DFT results

At the r2SCAN+rVV10 level, zavaritskite (BiOF) (space group P4/nmm) shows a conventional cell volume of 85.74 Å³ and a number of atoms in the cell of 6.